Calculations on YAl7N8 (space group P4/mmm) with PBEsol yield a unit cell volume of 148.9 Å³ and a number of formula units Z of 1. Calculations on rhombohedral CdSn2As2 (space group R-3m) with BEEF-vdW yield a unit cell volume (hexagonal axes, 15 atoms) of 397.3 Å³. Calculations on cubic Zr3Ni20P6 (space group Fm-3m) with r2SCAN yield a unit cell volume (Z = 4) of 1364 Å³. Calculations on Fe2P-type Pd2Si with r2SCAN yield a unit cell volume (9 atoms) of 127.0 Å³. Calculations on rhombohedral Pd2Pt2Cu (space group R-3m) with r2SCAN yield a unit cell volume (hexagonal axes, Z = 3) of 217.1 Å³. With WC, we obtain for In2AsSb (space group P3m1) a unit cell volume (4 atoms) of 127.6 Å³ and a volume per atom of 31.90 Å³. With BLYP, we obtain for tetragonal SnTe (space group I4_1md) a unit cell volume (Z = 4) of 295.0 Å³ and a volume per atom of 36.88 Å³. Calculations on NaCaMgFeSi4O12 (space group C2) with r²SCAN+U yield a unit cell volume (40 atoms) of 434.8 Å³. With r2SCAN, we obtain for orthorhombic TiNbMn2Si2 (space group Pmn2_1) a unit cell volume (Z = 2) of 168.6 Å³. With r2SCAN, we obtain for RbNa2CuS2 (space group I4/mmm) a unit cell volume of 323.6 Å³ and a number of formula units Z of 2. With PBEsol, we obtain for monoclinic WTaMoRu5 (space group Cm) a unit cell volume of 230.4 Å³ and a number of formula units Z of 2. With PET-OMAD-S (machine-learned potential), we obtain for orthorhombic Ga6AlNSb6 (space group Imm2) a unit cell volume (28 atoms) of 702.6 Å³. Calculations on tetragonal Y2AgAu3Al4 (space group P-4m2) with r2SCAN yield a unit cell volume (Z = 1) of 194.9 Å³. Calculations on hexagonal VPtAl (space group P6_3/mmc) with LAK yield a unit cell volume of 91.52 Å³ and a number of formula units Z of 2. Calculations on monoclinic LuSbO4 (space group P2_1/c) with r2SCAN yield a unit cell volume of 291.5 Å³ and a number of formula units Z of 4. With r2SCAN, we obtain for La6P2Se3S (space group C2/m) a unit cell volume of 667.4 Å³ and a number of formula units Z of 2. Calculations on orthorhombic MnNiTiO4 (space group Imma) with rigid-ion Morse (force field) (remark: not the ground state) yield a unit cell volume of 312.0 Å³ and a number of atoms in the cell of 28. With r2SCAN, we obtain for IrCuGa3 (space group P3m1) a unit cell volume of 77.65 Å³, a number of atoms in the cell of 5 and a volume per atom of 15.53 Å³. With SevenNet-l3i5 (machine-learned potential), we obtain for cubic CuSe (space group Fm-3m) a unit cell volume of 134.7 Å³, a number of atoms in the cell of 8 and a volume per atom of 16.84 Å³. Calculations on tetragonal La5CTe4 (space group I4/m) with r²SCAN+rVV10 yield a unit cell volume (20 atoms) of 624.0 Å³ and a volume per atom of 31.20 Å³. With PET-OMAD-S (machine-learned potential), we obtain for half-Heusler TiCoSb (space group F-43m) a unit cell volume of 196.9 Å³ and a number of formula units Z of 4. Calculations on hexagonal Ti2Pb (space group P6_3/mmc) with vdW-DF3-opt2 yield a unit cell volume of 113.0 Å³ and a number of formula units Z of 2. Calculations on tetragonal TiCoAg (space group I4mm) with HSE12s yield a unit cell volume (Z = 2) of 86.45 Å³. Calculations on Zn2CdHgTeSe3 (space group Cm) with r2SCAN yield a unit cell volume of 435.8 Å³ and a number of formula units Z of 2. Calculations on tetragonal ScMnPt2 (space group P4/mmm) with WC yield a unit cell volume (4 atoms) of 61.87 Å³. Calculations on Zn2CdBe4STe6 (space group Cm) with r2SCAN yield a unit cell volume (Z = 2) of 685.0 Å³ and a volume per atom of 24.46 Å³. Calculations on 2H-WS2 (space group P6_3/mmc) with HSE06+D3 yield a unit cell volume of 107.8 Å³ and a number of formula units Z of 2. Calculations on tetragonal Mg2YZn3 (space group P4/mmm) with optB88-vdW yield a unit cell volume of 113.6 Å³, a number of formula units Z of 1 and a volume per atom of 18.93 Å³. Calculations on monoclinic TaWSi2C4 (space group Cm) with PET-MAD-S 1.6 (machine-learned potential) yield a unit cell volume of 189.4 Å³, a number of formula units Z of 2 and a volume per atom of 11.83 Å³. Calculations on Ba2GeS4 (space group Pnma) with r2SCAN yield a unit cell volume of 771.4 Å³ and a number of formula units Z of 4. With r2SCAN, we obtain for tetragonal HfNi6Si (space group P4/mmm) a unit cell volume (8 atoms) of 91.92 Å³. Calculations on monoclinic YPd3P2 (space group C2/m) with r2SCAN yield a unit cell volume of 591.5 Å³, a number of formula units Z of 6 and a volume per atom of 16.43 Å³.